r2SCAN run on Au8AlGe2 in Immm finished: average interband contribution to Im(ε) in the 800–2500 nm range = 62
r2SCAN run on Pt6Ga8Al in R-3 finished: average interband contribution to Im(ε) in the 800–2500 nm range = 17
r2SCAN run on Zr7Ir2Te2 in Imm2 finished: average interband contribution to Im(ε) in the 800–2500 nm range = 33
r2SCAN run on Pd2PtZn2 in Cmmm finished: average interband contribution to Im(ε) in the 800–2500 nm range = 24